Computed values

compound  space group  system  theory  result
chalcopyrite beryllium silicon nitride  -  -  r²SCAN  mean on site force constant (Be) 218 N/m; mean on site force constant (Si) 595 N/m; mean on site force constant (N) 424 N/m
BaMg2Sb2 (10-11) deposited on Ba3V2O8 (01-12)  -  -  r2SCAN+rVV10  work of separation 0.695 J/m²; shortest distance across 2.00 Å; interface dipole 0.942 eV
Ti8C3ON4  R-3m  -  r²SCAN  energy of formation -1.73 eV/atom
PbCl2-type barium bromide chloride  Pnma  -  r2SCAN+rVV10  quadrupole coupling size (Br) 33.7 MHz; highest NQR line (Br) 16.9 MHz; field gradient Vzz (Cl) 1.79 ×10²¹ V/m²; field gradient's asymmetry (Cl) 0.01; quadrupole coupling size (Cl) 3.53 MHz; highest NQR line (Cl) 1.76 MHz
Pt12NbTi3  P4/mmm  point defect Pt_Ti^× (site 1 of 2), 32-atom cell  r²SCAN  density of states within about 0.4 eV of the Fermi level 0.562 states/eV per atom
Al5PtNiSr  Imm2  -  r²SCAN  interband ε2 (0.5 eV) 42; interband ε2 (0.75 eV) 38; interband ε2 (1 eV) 36; interband ε2 (1.25 eV) 32; interband ε2 (1.5 eV) 21; interband ε2 (2 eV) 17
SnAu3Ag2  Cmmm  -  r²SCAN  mean interband ε2 from 800 to 2500 nm 45
AlScLa2Se6  Fm-3m  -  PET-OMat-S (machine-learned potential)  energy of formation -1.34 eV/atom